r²SCAN gives NaPdTeO$_{6}$ [P$\bar{3}$1c] a plasma frequency of 0.84 eV, a √⟨v_F²⟩ of 0.84 ×10⁵ m/s, a resistivity–mean free path product (ρλ) of 62.0 ×10⁻¹⁶ Ω m², a lowest plasma frequency ω$_{p}$ of 0.73 eV, a ħω_p (max) of 0.89 eV and a ρλ product along the best axis of 58.1 ×10⁻¹⁶ Ω m².
r²SCAN predicts that LiEu(SO$_{4}$)$_{2}$ [P$\bar{4}$n2] has an average Bader charge of Li of 0.89 e, an average Bader charge of Eu of 2.19 e, an average Bader charge of S of 4.06 e and an average Bader charge of O of -1.40 e.
r2SCAN+rVV10 shifted to the HSE06 gap predicts that Sr$_{3}$PbBr$_{6}$Cl$_{2}$ [C2/m] has a n(589 nm) at 20° from c of 1.84, a refractive index n at 16° from [100] (λ = 589 nm) of 1.89 and an index of refraction along b at a wavelength of 589 nm of 1.89.
DD-r2SCANH with spin-orbit coupling gives sulvanite-type copper tantalum selenide a lowest direct band-to-band transition energy minus band gap in DD-r2SCANH of 0.54 eV.
r²SCAN gives intermetallic Ca$_{3}$In$_{3}$Al [C2/m] a distance between the nearest indium and aluminum atoms of 2.76 Å, a shortest In–In distance of 2.93 Å and a distance between the nearest calcium and indium atoms of 3.27 Å.
PBEsol+DMFT predicts that Ti$_{4}$SnC$_{2}$Se [P$\bar{6}$m2] (under 10 GPa) has a maximum long-time d-shell magnetic moment in the paramagnetic phase of 0.059 Bohr magnetons, a largest unscreened (instantaneous) d-shell local moment of 1.575 Bohr magnetons and a quasiparticle mass renormalization of 1.110.
r²SCAN gives ScFeNiP$_{2}$ (scandium iron nickel phosphide) [I$\bar{4}$m2] a B$_{0}$ of 160 GPa.
r2SCAN + SOC predicts that ScMn$_{2}$B$_{6}$ (scandium manganese boride) [Immm] has a magnetocrystalline anisotropy coefficient of 0.19 MJ/m³ and a magnetocrystalline anisotropy energy of 0.048 meV per magnetic atom.
r2SCAN+rVV10 gives C$_{4}$H$_{6}$CdN$_{8}$S$_{2}$ [P2$_{1}$/c] a layer exfoliation energy of 17.2 meV Å⁻², an exfoliation energy of 17 meV atom⁻¹, a monolayer ionization potential of 5.00 eV and a monolayer electron affinity of 1.49 eV.
PBEsol gives ScInWO$_{6}$ (scandium indium tungsten oxide) [P$\bar{3}$1c] a C$_{33}$ of 192.8 GPa, a C$_{44}$ of 73.13 GPa, a Voigt-Reuss-Hill Poisson ratio ν$_{VRH}$ of 0.301, a longitudinal wave speed c$_{L}$ in a polycrystal of 6.244 km s⁻¹, a transverse sound velocity v$_{t}$ of the polycrystalline aggregate of 3.332 km s⁻¹ and a θ$_{D}$ from the mean sound velocity of 485.9 K.
r²SCAN predicts that TiGaSb [P4/nmm] has a mean Bader basin volume V$_{Bader}$ of Ti of 11.5 Å3, a mean Bader basin volume V$_{Bader}$ of Ga of 18.6 Å3 and a mean Bader basin volume V$_{Bader}$ of Sb of 27.7 Å3.
mBEEF gives Nb8Al [Fmmm] a DOS within ~0.2 eV of E$_{F}$ of 0.960 states/eV per atom.